With r2SCAN, we obtain for Fe$_{3}$Pd [Fm$\bar{3}$m] an E$_{hull}$ of 84 meV per atom, a cohesion energy of 4.51 eV/atom, a density of states at the Fermi energy of 0.61 per eV per atom, an unrenormalised electronic heat capacity coefficient of 5.80 mJ/(mol K²) and a mass per unit volume of 8.82 g cm⁻³. With r2SCAN+U, we obtain for CuNiO2 [P63/mmc] an E$_{hull}$ of 134 meV per atom, a density of states at the Fermi energy of 0.39 per eV per atom, an unrenormalised electronic heat capacity coefficient of 3.64 mJ/(mol K²) and a mass per unit volume of 6.09 g cm⁻³. With r2SCAN, we obtain for B2 ScMg [Pm$\bar{3}$m] an E$_{hull}$ of 0.0 meV per atom, a cohesion energy of 2.91 eV/atom, a density of states at the Fermi energy of 1.01 per eV per atom, an unrenormalised electronic heat capacity coefficient of 4.78 mJ/(mol K²) and a mass per unit volume of 2.47 g cm⁻³. Calculations on La$_{2}$Mn$_{3}$ZnGe$_{4}$ [P$\bar{4}$m2] with r2SCAN yield an E$_{hull}$ of 0.0 meV per atom, a cohesion energy of 4.08 eV/atom, a density of states at the Fermi energy of 0.26 per eV per atom, an unrenormalised electronic heat capacity coefficient of 6.2 mJ/(mol K²) and a mass per unit volume of 6.73 g cm⁻³. Calculations on La12Zn5Sn [Immm] with r2SCAN yield an E$_{hull}$ of 52 meV per atom, a cohesion energy of 3.48 eV/atom, a density of states at the Fermi energy of 1.01 per eV per atom, an unrenormalised electronic heat capacity coefficient of 42.8 mJ/(mol K²), a mass per unit volume of 6.25 g cm⁻³ and a spin-orbit-corrected formation energy per atom of -0.273 eV/atom. Calculations on Ac$_{4}$CoBr$_{5}$ [Immm] with r2SCAN+rVV10 yield an E$_{hull}$ of 54 meV per atom, a cohesion energy of 4.33 eV/atom, a density of states at the Fermi energy of 0.27 per eV per atom, an unrenormalised electronic heat capacity coefficient of 6.4 mJ/(mol K²), a mass per unit volume of 6.58 g cm⁻³ and a spin-orbit-corrected formation energy per atom of -1.543 eV/atom. Calculations on Pd$_{2}$InGa$_{5}$ [Immm] with r2SCAN yield an E$_{hull}$ of 60 meV per atom, a cohesion energy of 3.39 eV/atom, a density of states at the Fermi energy of 0.33 per eV per atom, an unrenormalised electronic heat capacity coefficient of 6.24 mJ/(mol K²) and a mass per unit volume of 8.05 g cm⁻³. With r2SCAN, we obtain for Y$_{2}$Ir [Pnma] an E$_{hull}$ of 27 meV per atom, a cohesion energy of 5.86 eV/atom, a density of states at the Fermi energy of 1.00 per eV per atom, an unrenormalised electronic heat capacity coefficient of 7.05 mJ/(mol K²), a mass per unit volume of 8.37 g cm⁻³ and a spin-orbit-corrected formation energy per atom of -0.730 eV/atom. Calculations on Hf$_{3}$AlB$_{4}$ [Pmmm] with r2SCAN yield an E$_{hull}$ of 76 meV per atom, a cohesion energy of 6.78 eV/atom, a density of states at the Fermi energy of 0.26 per eV per atom, an unrenormalised electronic heat capacity coefficient of 4.96 mJ/(mol K²), a mass per unit volume of 10.57 g cm⁻³ and a spin-orbit-corrected formation energy per atom of -0.847 eV/atom. With r2SCAN, we obtain for Y$_{6}$SbS$_{5}$ [C2/m] an E$_{hull}$ of 37 meV per atom, a cohesion energy of 5.59 eV/atom, a density of states at the Fermi energy of 0.40 per eV per atom, an unrenormalised electronic heat capacity coefficient of 11.4 mJ/(mol K²), a mass per unit volume of 5.00 g cm⁻³ and a spin-orbit-corrected formation energy per atom of -2.083 eV/atom. Calculations on Fe$_{2}$CoAl [Pmmm] with r2SCAN yield an E$_{hull}$ of 80 meV per atom, a cohesion energy of 4.62 eV/atom, a density of states at the Fermi energy of 0.62 per eV per atom, an unrenormalised electronic heat capacity coefficient of 5.84 mJ/(mol K²) and a mass per unit volume of 6.96 g cm⁻³. Calculations on WRuIr$_{2}$ [Cmcm] with r2SCAN yield an E$_{hull}$ of 0.0 meV per atom, a cohesion energy of 7.49 eV/atom, a density of states at the Fermi energy of 0.39 per eV per atom, an unrenormalised electronic heat capacity coefficient of 3.68 mJ/(mol K²), a mass per unit volume of 19.47 g cm⁻³ and a spin-orbit-corrected formation energy per atom of -0.355 eV/atom. Calculations on Sc2Pd4GaAl [P4/mmm] with r2SCAN yield an E$_{hull}$ of 1 meV per atom, a cohesion energy of 4.78 eV/atom, a density of states at the Fermi energy of 0.47 per eV per atom, an unrenormalised electronic heat capacity coefficient of 8.88 mJ/(mol K²) and a mass per unit volume of 7.98 g cm⁻³. Calculations on Pu$_{2}$CuSi$_{2}$ [C2/m] with r2SCAN yield an E$_{hull}$ of 8 meV per atom, a cohesion energy of 4.51 eV/atom, a density of states at the Fermi energy of 0.69 per eV per atom, an unrenormalised electronic heat capacity coefficient of 8.10 mJ/(mol K²), a mass per unit volume of 10.3 g cm⁻³ and a spin-orbit-corrected formation energy per atom of -0.567 eV/atom. With r2SCAN, we obtain for Hf5MnCo4 [P4/mmm] an E$_{hull}$ of 27 meV per atom, a cohesion energy of 5.73 eV/atom, a density of states at the Fermi energy of 0.45 per eV per atom, an unrenormalised electronic heat capacity coefficient of 10.7 mJ/(mol K²), a mass per unit volume of 12.44 g cm⁻³ and a spin-orbit-corrected formation energy per atom of -0.343 eV/atom. Calculations on Ca$_{3}$Pd$_{3}$Zn [Cmcm] with r2SCAN yield an E$_{hull}$ of 2 meV per atom, a cohesion energy of 3.55 eV/atom, a density of states at the Fermi energy of 0.35 per eV per atom, an unrenormalised electronic heat capacity coefficient of 5.81 mJ/(mol K²) and a mass per unit volume of 5.45 g cm⁻³. Calculations on TiHg$_{2}$Cd [P4/mmm] with r2SCAN yield an E$_{hull}$ of 60 meV per atom, a cohesion energy of 1.67 eV/atom, a density of states at the Fermi energy of 0.53 per eV per atom, an unrenormalised electronic heat capacity coefficient of 5.04 mJ/(mol K²), a mass per unit volume of 11.59 g cm⁻³ and a spin-orbit-corrected formation energy per atom of -0.052 eV/atom. With r2SCAN, we obtain for ZrCo$_{4}$Ga [F$\bar{4}$3m] an E$_{hull}$ of 91 meV per atom, a cohesion energy of 4.77 eV/atom, a density of states at the Fermi energy of 1.41 per eV per atom, an unrenormalised electronic heat capacity coefficient of 19.92 mJ/(mol K²) and a mass per unit volume of 8.35 g cm⁻³. Calculations on Mg$_{2}$PtSn [Cmc2$_{1}$] with r2SCAN yield an E$_{hull}$ of 0.0 meV per atom, a cohesion energy of 3.71 eV/atom, a density of states at the Fermi energy of 0.30 per eV per atom, an unrenormalised electronic heat capacity coefficient of 2.88 mJ/(mol K²), a mass per unit volume of 7.52 g cm⁻³ and a spin-orbit-corrected formation energy per atom of -0.602 eV/atom. With r2SCAN, we obtain for Ti$_{2}$Pd$_{2}$Au$_{3}$ [C2/m] an E$_{hull}$ of 17 meV per atom, a cohesion energy of 4.50 eV/atom, a density of states at the Fermi energy of 0.55 per eV per atom, an unrenormalised electronic heat capacity coefficient of 9.03 mJ/(mol K²), a mass per unit volume of 13.34 g cm⁻³ and a spin-orbit-corrected formation energy per atom of -0.552 eV/atom. With r2SCAN, we obtain for Ag$_{3}$Au$_{4}$Al$_{2}$ [C2/m] an E$_{hull}$ of 52 meV per atom, a cohesion energy of 3.45 eV/atom, a density of states at the Fermi energy of 0.25 per eV per atom, an unrenormalised electronic heat capacity coefficient of 5.31 mJ/(mol K²), a mass per unit volume of 12.8 g cm⁻³ and a spin-orbit-corrected formation energy per atom of -0.186 eV/atom. With r2SCAN+rVV10, we obtain for CoVTe4 [No. 31] an E$_{hull}$ of 72 meV per atom, a cohesion energy of 3.62 eV/atom, a density of states at the Fermi energy of 0.31 per eV per atom, an unrenormalised electronic heat capacity coefficient of 4.32 mJ/(mol K²), a mass per unit volume of 7.02 g cm⁻³ and a spin-orbit-corrected formation energy per atom of -0.295 eV/atom. With r2SCAN, we obtain for Y2FeRu5B2 [P4/mbm] an E$_{hull}$ of 33 meV per atom, a cohesion energy of 6.05 eV/atom, a density of states at the Fermi energy of 0.72 per eV per atom, an unrenormalised electronic heat capacity coefficient of 16.9 mJ/(mol K²) and a mass per unit volume of 9.11 g cm⁻³. Calculations on SrZnAs$_{2}$ [Pnma] with r2SCAN yield an E$_{hull}$ of 23 meV per atom, a cohesion energy of 3.09 eV/atom, a density of states at the Fermi energy of 0.06 per eV per atom, an unrenormalised electronic heat capacity coefficient of 0.56 mJ/(mol K²) and a mass per unit volume of 5.44 g cm⁻³.